DFT results

PET-OMat-S+D3(BJ) (machine-learned potential) predicts that a 2D form of tetradymite-type Sb₂SeTe₂ (N = 2 layers) has a cleavage energy of 0.4 J/m². r²SCAN gives LiSc(CN₂)₂ (C2/m) a net magnetic moment of 0.0 μB per atom. GGA-PBE gives SrS3 (Aea2) a density of 2.96 g/cm³, an energy above competing phases of 56 meV/atom and a cohesive energy of 3.72 eV/atom. PET-OMAD-S+D3(BJ) (machine-learned potential) predicts that a 2D form of lead tetrafluoride (PbF₄) (I4/mmm) (N = 3 layers) has a cleavage energy of 0.3 J/m². GGA-PBE predicts that Cu₂Ag₂SO (Cmm2) has a formation energy of -0.2 eV per atom. r²SCAN predicts that RbNi₃Pt₂Al₄ (R3̄m) has a net magnetic moment of 0.0 μB per atom. r²SCAN gives thallium monosulfide (TlS) (R3̄m) a formation energy of -0.3 eV per atom. Measurements on TlS (I4/mcm) find a formation enthalpy of -52.72 kJ/mol (298 K). HSE predicts that NaInS2 (Cm) has a theoretical least direct gap of 1.61 eV.